{"formula": "LaIr5Si2", "sg": "Immm", "xc": "r²SCAN", "net magnetic moment μ [μB/atom]": 0.00}
{"formula": "C4H8Cl3MnN", "sg": "Cmc21", "xc": "r²SCAN+rVV10 shifted to the HSE06 gap", "index of refraction along a at a wavelength of 589 nm": 1.64, "refractive index nb at 589 nm": 1.68, "refractive index along the c axis at 589 nm": 1.76}
{"formula": "Ba2Pd6BiAs", "sg": "R-3m", "xc": "r²SCAN", "nearest-neighbour Pd–As distance [Å]": 2.42, "nearest-neighbour Pd–Bi distance [Å]": 2.69, "nearest-neighbour Ba–Pd distance [Å]": 3.34}
{"formula": "RhTi6N4", "sg": "Cmcm", "xc": "r²SCAN", "volume [Å^3/atom]": 11.2}
{"formula": "Al2In", "sg": "C2/m", "xc": "PBEsol+D3(BJ)", "remark": "doubtful: it includes the strain energy of another functional's geometry", "heat of formation [eV per atom]": 0.16}
{"formula": "KCd2InSe4", "sg": "I-42m", "xc": "r²SCAN+D3(BJ)-ATM", "remark": "doubtful: it relaxed to a cell whose proportions differ from the given one's by over 8%", "volume [Å^3/atom]": 29.5}
{"formula": "Ba6Sr8Ni", "sg": "R-3", "xc": "r²SCAN", "d(log moment)/d(log volume)": 0.12, "bulk modulus B [GPa]": 10.8}
{"formula": "Sn2Te", "sg": "Cmcm", "xc": "PBEsol", "volume [Å^3/atom]": 27.3}
{"formula": "In2O3", "sg": "Pbcn", "xc": "r²SCAN", "nearest-neighbour In–O distance [Å]": 2.14}
{"formula": "monoclinic ZnSiO3 pyroxene", "case": "N-on-O substitution, site 8f at 0.14 0.47 0.47", "xc": "r²SCAN with HSE06 band edges", "number of unpaired electrons (q = +1)": 2, "number of unpaired electrons (q = 0)": 1, "number of unpaired electrons (q = -1)": 0.00}
{"formula": "Cs2LiAsO4", "sg": "Cmc21", "case": "electrons in the conduction band", "xc": "HSE06 + spin-orbit coupling", "Seebeck coefficient S at T = 600 K and doping concentration 1e+18 cm⁻³ [μV K⁻¹]": -472, "Seebeck coefficient S at T = 600 K and doping concentration 1e+19 cm⁻³ [μV K⁻¹]": -278, "Seebeck coefficient S at T = 600 K and doping concentration 1e+20 cm⁻³ [μV K⁻¹]": -110}
{"formula": "Ba3Pd2As4", "sg": "C2/m", "xc": "r²SCAN+rVV10", "volume [Å^3/atom]": 26.1}
{"formula": "HfZrZn17", "sg": "R3m", "xc": "r²SCAN", "elastic modulus c11 [GPa]": 204, "elastic modulus c12 [GPa]": 71.5, "elastic modulus c13 [GPa]": 60.8, "elastic modulus c33 [GPa]": 212, "elastic modulus c44 [GPa]": 69.1, "elastic modulus c14 [GPa]": -1.2}
{"formula": "Yb4Mg3H14", "sg": "P-62m", "xc": "r²SCAN + spin-orbit coupling", "remark": "The undoped crystal's own electrons and holes change the coefficient by 10 μV/K or more up to 10¹⁹ per cm³ at 300 K, up to 10²¹ at 600 K and up to 10²¹ at 900 K, and the second set's often at heavier doping and lower temperature too. Those values, of which some even have their sign reversed, hang on the gap, and on giving electrons and holes the same relaxation time. r2SCAN usually makes a gap too narrow. HSE06 gives these bands a gap of 1.83 eV; The holes are so heavy that they may hop rather than move in bands, which the calculation assumes", "S_undoped(300 K) with DOS scattering [μV K⁻¹]": -651, "S_undoped(600 K) with DOS scattering [μV K⁻¹]": -295, "S_undoped(900 K) with DOS scattering [μV K⁻¹]": -180}
{"formula": "Ta4N3", "sg": "I4/mmm", "xc": "HISS", "density of states within about 0.2 eV of the Fermi energy [states/eV per atom]": 0.200}
{"formula": "RbLaTe2O8", "sg": "C2/c", "xc": "r²SCAN", "nearest-neighbour Te–O distance [Å]": 1.84, "nearest-neighbour La–O distance [Å]": 2.32, "nearest-neighbour Rb–O distance [Å]": 2.89}
{"formula": "BaZnSb2", "sg": "P4/nmm", "xc": "PET-OMAD-S (machine-learned potential)", "heat of formation [eV per atom]": -0.61}
{"formula": "SrCa2Al2Ge2", "sg": "Immm", "xc": "r²SCAN", "rigidity modulus [GPa]": 38.4, "elastic modulus (E) [GPa]": 91.4, "Poisson's ratio ν": 0.19, "crystallographic density Dx [g/cm³]": 3.36, "bulk modulus B [GPa]": 48.5, "A^U": 0.16}
{"formula": "Rb2SnBr2Cl2", "sg": "I4/mmm", "xc": "r²SCAN+rVV10", "m*_DOS (electrons) [m_0]": 0.86, "effective density of states in the conduction band at 300 K [cm⁻³]": 2e+19, "E_CB2 − E_CB1 [eV]": 0.00, "effective mass (holes) [m_0]": 0.21, "hole DOS effective mass [m_0]": 0.76, "effective density of states in the valence band at 300 K [cm⁻³]": 1.7e+19}
{"formula": "La2NiPt3Ge4", "sg": "P-4m2", "xc": "r²SCAN", "imaginary dielectric function ε2 (interband only) at 0.5 eV": 68, "imaginary dielectric function ε2 (interband only) at 0.75 eV": 42, "imaginary dielectric function ε2 (interband only) at 1 eV": 30, "imaginary dielectric function ε2 (interband only) at 1.25 eV": 24, "imaginary dielectric function ε2 (interband only) at 1.5 eV": 17, "imaginary dielectric function ε2 (interband only) at 2 eV": 11}
{"formula": "amorphous SiON (40 at.% Si, 19.8 at.% O and 40.2 at.% N)", "xc": "r²SCAN+rVV10", "remark": "a learned potential made the glass", "mean Born effective charge of nitrogen [e]": -2.28, "mean Born effective charge of oxygen [e]": -1.93, "mean Born effective charge of silicon [e]": 3.25}
{"formula": "Sb6O5F8", "sg": "P1", "xc": "r²SCAN and r²SCAN+rVV10", "remark": "signs depend on the cell's orientation", "r22 Pockels coefficient [pm/V]": 0.17, "r32 Pockels coefficient [pm/V]": -0.16, "r41 Pockels coefficient [pm/V]": 0.12, "r12 Pockels coefficient [pm/V]": -0.10, "r43 Pockels coefficient [pm/V]": -0.10, "r52 Pockels coefficient [pm/V]": -0.09}
{"formula": "CsNaFe2I8", "sg": "P-3", "xc": "HSE06", "maximum absolute site-projected moment within Fe spheres [μB]": 3.88, "maximum absolute site-projected moment within I spheres [μB]": 0.13}
{"formula": "MnPt4Cu4", "sg": "I4/mmm", "xc": "r²SCAN", "σ_abs/V for a small spherical nanoparticle in water at λ = 400–700 nm [μm²/μm³]": 15, "σ_abs/V for a small spherical nanoparticle in water at λ = 700–1350 nm [μm²/μm³]": 4.4}
{"formula": "Pd3S", "sg": "Cmcm", "xc": "r²SCAN", "rigidity modulus [GPa]": 42, "elastic modulus (E) [GPa]": 114}
{"formula": "AgO", "sg": "P42/mmc", "xc": "BEEF-vdW", "lowest ω_opt(Γ) (< 0 if imaginary) [1/cm]": 112.1}
{"formula": "CaAgP(10-10) [P-62m] covered by Ag(110) [Fm-3m]", "xc": "r²SCAN+rVV10", "smallest cross-interface atomic separation [Å]": 2.70, "interface dipole [eV]": 0.589}
{"formula": "CaCuSbTe3", "sg": "P21/m", "xc": "r²SCAN+rVV10 shifted to the HSE06 gap", "computed energy difference ΔE (absorption onset minus band gap) [eV]": 0.42, "direct optical absorption onset E_onset at 10 μm⁻¹ [eV]": 1.79, "optical absorption coefficient for vertical transitions at a wavelength of 589 nm [per μm]": 18, "ideal solar cell efficiency η (thickness L = 0.5 μm, direct absorption) [%]": 22.4}
{"formula": "SrBi2Ta2O9", "sg": "Cmc21", "case": "electrons in the conduction band", "xc": "r²SCAN + spin-orbit coupling", "Seebeck coefficient S at T = 600 K and doping concentration 1e+18 cm⁻³ [μV K⁻¹]": -632, "Seebeck coefficient S at T = 600 K and doping concentration 1e+19 cm⁻³ [μV K⁻¹]": -435, "Seebeck coefficient S at T = 600 K and doping concentration 1e+20 cm⁻³ [μV K⁻¹]": -243, "Seebeck coefficient S at T = 600 K and doping concentration 1e+21 cm⁻³ [μV K⁻¹]": -91}
{"formula": "LaPdIn4", "sg": "Cmcm", "xc": "r²SCAN", "Tc with μ* = 0.10 [K]": 0.21, "Tc with μ* = 0.16 [K]": 0.00}
{"formula": "amorphous titanium aluminum oxide (Ti0.91Al0.09O1.955)", "xc": "r²SCAN+rVV10", "remark": "a learned potential made the glass", "isochoric specific heat capacity from harmonic phonons at 100 K [kJ/(kg K)]": 0.233, "isochoric specific heat capacity from harmonic phonons at 150 K [kJ/(kg K)]": 0.390, "isochoric specific heat capacity from harmonic phonons at 200 K [kJ/(kg K)]": 0.517, "isochoric specific heat capacity from harmonic phonons at 250 K [kJ/(kg K)]": 0.614, "isochoric specific heat capacity from harmonic phonons at 300 K [kJ/(kg K)]": 0.686, "isochoric specific heat capacity from harmonic phonons at 400 K [kJ/(kg K)]": 0.779}
{"formula": "LaC6N9(001) slab", "sg": "Cmcm", "case": "N termination above 2 C, from the bulk band edges", "xc": "r²SCAN", "surface ionization potential [eV]": 7.27}